Calculated properties

When monoclinic BaMoO3(SeO3) (P21/c, monoclinic) is calculated with r2SCAN+rVV10, the volume of the conventional unit cell (Z = 4) is 523.8 Å³. When monoclinic La6IrPt2N (P21/c, monoclinic) is calculated with r2SCAN, the conventional cell volume (Z = 2) is 543.0 Å³. We ran LDA on tetragonal ordered W0.75Mo0.25O3 (I4mm, tetragonal) and found that its volume of the conventional unit cell is 436.2 Å³, its number of atoms in the cell is 32 and its volume per atom is 13.63 Å³. When triclinic Ba2Cu2Te4O11Br2 (P-1, triclinic) is calculated with r2SCAN, the volume of the conventional unit cell is 751.4 Å³, the number of formula units Z is 2 and the volume per atom is 17.89 Å³. When rhombohedral K4MgP2 (R-3m, rhombohedral) is calculated with r2SCAN, the cell volume (hexagonal axes, Z = 3) is 765.9 Å³ and the volume per atom is 36.47 Å³. We ran r2SCAN on SrO (P63/mmc) and found that its unit cell volume is 81.73 Å³, its number of formula units Z is 2 and its volume per atom is 20.43 Å³. We ran MACE-MPA-0 (machine-learned potential) on rhombohedral Li2BiNbO6 (R3, rhombohedral) and found that its volume of the unit cell (hexagonal axes, 30 atoms) is 350.0 Å³. When tetragonal Cd4HgSe5 (I-4m2, tetragonal) is calculated with PET-OMat-S (machine-learned potential), the unit cell volume is 601.7 Å³, the number of formula units Z is 2 and the volume per atom is 30.09 Å³. We ran SevenNet-l3i5 (machine-learned potential) on Cu3VSeS3 (R3m) and found that its unit cell volume (hexagonal axes) is 489.7 Å³, its number of formula units Z is 3 and its volume per atom is 20.40 Å³. We ran PBE on ScCu2AlO4 (P-3m1) and found that its unit cell volume (Z = 1) is 93.76 Å³. When rhombohedral Ag3CuI4 (R-3m, rhombohedral) is calculated with GFN1-xTB (tight binding), the cell volume (hexagonal axes, Z = 3) is 664.9 Å³. We ran PET-OMat-S (machine-learned potential) on trigonal Zn3SeTe2 (P3m1, trigonal) and found that its unit cell volume (Z = 1) is 165.4 Å³. We ran r2SCAN on cubic Cr3As (Pm-3n, cubic) and found that its unit-cell volume is 93.27 Å³ and its number of formula units Z is 2. When tetragonal Y2RuZn (P4/mmm, tetragonal) is calculated with r2SCAN, the volume of the unit cell is 84.64 Å³ and the number of formula units Z is 1. We ran PBEsol on rhombohedral Zn6SnSSe6 (R3m, rhombohedral) and found that its cell volume V (hexagonal axes) is 985.6 Å³, its number of atoms in the cell is 42 and its volume per atom is 23.47 Å³. We ran r2SCAN on tetragonal SrNi2Ge2 (I4/mmm, tetragonal) and found that its unit cell volume is 178.4 Å³, its number of formula units Z is 2 and its volume per atom is 17.84 Å³.